Computed values

formula, symmetry, case, functional, remark, surface energy σ [J/m2]
TiSi3C4 (0001) surface, #156, -, r²SCAN, may be polar, 3.1
LiLu2O2(BO3), #55, (010) surface plane, r²SCAN, -, 1.1
Pt-Ag compound Pt2Ag3, #166, "(10-11) surface plane, t_film = 4.8 Å", EAM (force field), -, 1.6
CaCu5-type YCu5 (0001) surface, #191, -, r²SCAN, -, 1.6
yttrium iron silicide YFe2Si2, #139, "(001) surface plane, terminated by a half layer of Y over Si", r²SCAN, -, 2.1
NiAgIn2, Imm2, "(100) surface, 8.8 Å film", PBEsol, -, 1.0
bismuth scandium selenide Bi3ScSe6, #11, "(100) surface plane, terminated by BiSe over Se", r2SCAN+rVV10, -, 0.4
Rb2AsOF5 (100) surface, #107, t_film = 11.8 Å, HSE06, -, 0.1
ferroelectric lithium tantalate (01-15) surface, #161, -, r2SCAN+rVV10, -, 1.6
Sc3CuSi2, Pnma, (013) surface, r2SCAN+rVV10, -, 1.5
CuGe2P3 (201) surface, #44, -, r²SCAN, -, 0.9
La-Y-Ga compound La4YGa5, #123, "(101) surface plane, t_film = 7.2 Å", LDA, doubtful: it includes the strain energy of another functional's geometry, 1.2
titanium antimonide Ti5Sb, #65, (100) surface plane, r²SCAN, -, 1.6
MgPtAs, F-43m, "(110) surface, 12.8 Å film", r2SCAN+SOC, doubtful: it includes the strain energy of another functional's geometry, 0.9
strontium dialuminate (100) surface, #15, -, r²SCAN, -, 1.2
platinum mercury phosphide Pt5HgP, #123, (112) surface plane, r²SCAN, -, 1.3